Computed values

We ran r2SCAN meta-GGA on Y6Rh5Ga in Immm (remark: metallic, and in good metals electrons carry most of the heat) and found that its K/G is 2.87, its vl is 4.54 km/s, its transverse sound velocity is 2.21 km/s, its average sound velocity is 2.49 km/s, its Debye temperature θD is 271 K and its minimum phonon thermal conductivity is 0.67 W/m-K. When zinc-blende beryllium selenide in F-43m, cubic is calculated with r2SCAN meta-GGA, the Kurtz–Perry effective second-harmonic generation coefficient dKP is 2.95 pm/V, the maximum second-order NLO coefficient d for co-polarized fundamental and SH waves is 4.03 pm/V, the optical index n is 2.36 and the Miller's ratio is 0.031 pm/V. When the Pt3Rh/a-HfO2 interface is calculated with r2SCAN meta-GGA (remark: a learned potential made the glass; this method failed a lab check: effective work function on HfO₂), the effective work function is 5.056 eV. When C12H24N10O8Zn in P-1 is calculated with r2SCAN+rVV10 shifted to the HSE06 gap, the refractive index at 589 nm for light polarized at 45° to b is 1.50, the refractive index at 589 nm approximately along c* is 1.79 and the refractive index at 589 nm for light polarized at 26° to a is 1.94. We ran r2SCAN meta-GGA on SnY2N in R-3m, rhombohedral and found that its N NQCC (absolute value) is 0.050 MHz and its highest-frequency N NQR line is 0.038 MHz. When P-4m2 CdZnTe2(100) [zincblende (110)] covered by P42/mnm MgF2(110) is calculated with r2SCAN+rVV10, the ideal work of separation is 0.598 J/m^2, the closest atomic contact across the interface is 2.38 angstrom and the interface dipole barrier is 0.372 eV. We ran rigid-ion Morse (force field) on rutile germanium dioxide (+3% shear, axes [001] and [110]) and found that its lowest optical phonon frequency at Γ (imaginary shown as negative) is 212.8 cm⁻¹. We ran AM05 on Sc2Sb4O8BrCl in I4/mmm, tetragonal and found that its cell volume per atom is 15 A^3/atom. We ran r2SCAN meta-GGA on NbYSi in I4/mmm, tetragonal and found that its logarithmic derivative of the magnetic moment with respect to volume is 0.00 and its bulk modulus is 106 GPa. We ran r2SCAN meta-GGA on AuCa2N in Cmcm, orthorhombic and found that its main component Vzz of the EFG tensor at N is -1.34 ×10²¹ V/m², its N NQCC (absolute value) is 0.660 MHz and its highest-frequency N NQR line is 0.545 MHz. When AgBa2LiH6 in Fm-3m, cubic is calculated with HSE06 hybrid DFT, the computed lowest direct bandgap is 2.06 eV and the computed band gap with SOC is 2.06 eV. We ran r2SCAN meta-GGA on Ga3MgBa in Cmcm, orthorhombic and found that its occupation n_5p per Ba atom is 5.9, its barium 5p band centre (filled states only, Fermi level at zero) is -13.40 eV, its occupation n_4s per Ga atom is 1.2, its gallium 4s band centre (filled states only, Fermi level at zero) is -6.22 eV, its occupation n_4p per Ga atom is 2.7 and its gallium 4p band centre (filled states only, Fermi level at zero) is -2.17 eV. We ran r2SCAN+rVV10 on UPb2Na2Se6 in C2/m, monoclinic and found that its hole mass along the b-axis is 0.50 mₑ, its valence-band hole effective mass at an angle of 4° to the reciprocal axis a* is 0.77 mₑ and its mh at 4° to [001] is 4.7 mₑ. When SrV2(PO4)2·2H2O in C2/m is calculated with r2SCAN+U, the convex hull distance ΔE_hull is 25 meV atom⁻¹ and the calculated density is 3.66 g/cm^3. When Y3NiPd2 in P4/mmm is calculated with r2SCAN meta-GGA, the formation energy from the elements is -0.7 eV/atom. When F-43m CuI(110) covered by P4/mmm TiAl(110) is calculated with r2SCAN+rVV10 (remark: this method failed a lab check: work of separation), the ideal work of separation is 1.36 J/m^2.